* Fm-3m ZrN(100) on P63mc Al4SiC4(10-10): r²SCAN+rVV10 with HSE06 band edges (remark: this method failed a lab check: a barrier's change between two metals on one substrate) n-type SBH 0.53 eV, p-type SBH 1.40 eV
* TaSn2Pb4SbO13 (P2_1): DFT-r2SCAN mass density 8.74 g/cc, E_hull (compound itself excluded from the hull) -1 meV atom⁻¹, cohesive energy Ec 4.98 eV atom⁻¹
* Zn5RhNi2Mg2 (P4/mbm): DFT-r2SCAN product of resistivity and electron mean free path along the least favourable axis 17.8 ×10⁻¹⁶ Ω m²
* AgCaF6 (P-1): r²SCAN + SOC magnetocrystalline anisotropy constant 0.18 MJ/m³, anisotropy energy E_ani 0.13 meV per magnetic atom
* In5Ba (P6/mmm): DFT-r2SCAN shear modulus G 13.9 GPa, tensile modulus 36.7 GPa, Poisson ratio 0.32, mass density 6.65 g/cc, bulk modulus 33.4 GPa, elastic anisotropy index Aᵁ 0.80
* AcMgRbCl6 (P-31c): r²SCAN+rVV10 abs(CQ) for Cl 7.09 MHz, Cl NQR frequency ν_NQR (highest line) 4.09 MHz
* V3Sr4O10 (I4/mmm): DFT-r2SCAN bulk modulus B0 169 GPa
* CdHgTe2 (Cm), (010)-oriented surface, terminated by CdHgTe2 over CdHgTe2, from the bulk band edges: r²SCAN+rVV10 VBM depth below vacuum 5.18 eV
* BiAgSr3O6 (R-3c): DFT-r2SCAN E_hull 3 meV atom⁻¹, cohesive energy Ec 4.58 eV atom⁻¹, mass density 6.57 g/cc, spin-orbit-corrected formation energy per atom -2.036 eV atom⁻¹
* Ba2OSe (I-42d): r²SCAN+rVV10 Ba-site Vzz 16.2 ×10²¹ V/m², Ba-site field-gradient asymmetry parameter 0.83, abs(CQ) for Ba 92.4 MHz, Ba NQR frequency ν_NQR (highest line) 51.3 MHz, O-site Vzz 0.71 ×10²¹ V/m², O-site field-gradient asymmetry parameter 0.00
* Fe3CrSb4 (P-3m1): DFT-r2SCAN logarithmic derivative of the magnetic moment with respect to volume 0.93, bulk modulus 76.4 GPa
* Hf2Am2O7 pyrochlore: DFT-r2SCAN CBM effective mass 9.20 m₀
* amorphous aluminum oxynitride (N/(N+O) = 0.5): r²SCAN+rVV10 (remark: a learned potential made the glass) minimum thermal conductivity at 300 K (Cahill-Pohl model) 1.5 W m-1 K-1, Cahill minimum lattice thermal conductivity κ_min at high temperature 2.2 W m-1 K-1, P-wave velocity VP 9.11 km s⁻¹, transverse speed of sound 5.08 km s⁻¹
* WCuO4 (P-1), temperature: 300 K: DFT-r2SCAN frequency at 50% cumulative lattice thermal conductivity for 100 nm grains 57 cm^-1, frequency at 90% cumulative lattice thermal conductivity for 100 nm grains 247 cm^-1
* Rh2S3O12 (R-3): DFT-r2SCAN √⟨u²⟩ per Cartesian component for Rh at 0 K 0.032 Å, √⟨u²⟩ per Cartesian component for S at 0 K 0.039 Å, √⟨u²⟩ per Cartesian component for O at 0 K 0.060 Å
* Ti5Te8 (C2/m): DFT-r2SCAN formation energy per atom -0.86 eV atom⁻¹
* theta-Ga2Cu (P4/mmm), Zn atom occupying a Cu lattice site, site fraction 1/8: DFT (LDA) D(E) averaged from about 0.4 eV below to about 0.4 eV above EF 0.271 states/eV per atom
* CaAg4P2 (R-3m): r²SCAN+D3(BJ) formation energy per atom -0.32 eV atom⁻¹
* Ba3In2I8 (C2/m): r²SCAN+rVV10 DOS-weighted average of E − E_VBM over occupied I 5p states -1.81 eV
* a-La–Hf–O (18.2 at.% La, 18.2 at.% Hf and 63.6 at.% O), interstitial Cu, site-averaged: DFT-HSE06 (remark: this method missed its lab check; a learned potential made the glass; only 1 of 6 sites gave a value) Et − EV, vertical transition +2 → +3 0.11 eV, E_CBM − ε_vert(+2→+3) 5.23 eV
* IrTiYO6 (C2/c): DFT-r2SCAN bulk modulus B0 165 GPa
* Rb2ThSi3O9 (P63/m): DFT-r2SCAN ion-clamped dielectric constant 2.63, ionic part of the relative permittivity 5.43, real part of the refractive index 1.62, double refraction 0.030, reflectance R (hν < Eg) 0.056, αe 20.7 Å³ per formula unit
* Tc2Ba6N6O (R-3): DFT-r2SCAN D(E) averaged from about 0.4 eV below to about 0.4 eV above EF 0.593 states/eV per atom, G_VRH 26.51 GPa, Young's modulus (Voigt–Reuss–Hill average) 68.10 GPa, C11 108.0 GPa, C12 38.51 GPa, C13 29.99 GPa
* K2UI5 (Pnma): r²SCAN+U K-site Vzz 0.57 ×10²¹ V/m², K-site field-gradient asymmetry parameter 0.89, abs(CQ) for K 0.829 MHz, K NQR frequency ν_NQR (highest line) 0.466 MHz
* Cd4TeSe3 (Pmm2): DFT-r2SCAN powder SHG coefficient 35.3 pm/V, largest second-harmonic generation d coefficient for all-parallel polarisations 48.5 pm/V, Miller's ratio 0.176 pm/V
* Y3Mg5 (I4/mmm), constrained to the Mg5Sc3 lattice: DFT-PBEsol resistivity ρ at 300 K 50.7 μΩ-cm
* Mg4Ir7As6 (Im-3m), (100) surface, ending in Mg4Ir2 over As and, on the other side, ending in As over Ir5As4: DFT-r2SCAN average surface energy of the two slab faces 1.34 J/m2, directionally averaged mean tensile surface stress f 3.0 N/m
* Ag2ZnSiTe4 (I-4): G0W0@r²SCAN calculated smallest vertical QP gap minus fundamental QP gap (G₀W₀ without e–h interaction) 0.00 eV
* Mo2Se3S (P3m1), V on Mo's site, site 1a at 0 0 0, in the growth that favours it most: r²SCAN+rVV10 with HSE06 band edges formation energy with the Fermi level at midgap -0.09 eV
* ZnCa (R-3m): DFT (LDA) (remark: doubtful: it includes the strain energy of another functional's geometry) formation energy per atom -0.18 eV atom⁻¹
* GaSr2AsTe5 (Cmc2_1): DFT-HSE06 calculated VBM–CBM gap 1.21 eV
* TlBS2 (R-3m), temperature: 600 K: DFT-r2SCAN median free path of the heat carriers 1.4 nm, median vg of heat-carrying phonons 1.5 km s⁻¹, median lifetime of heat-carrying phonons 1.0 ps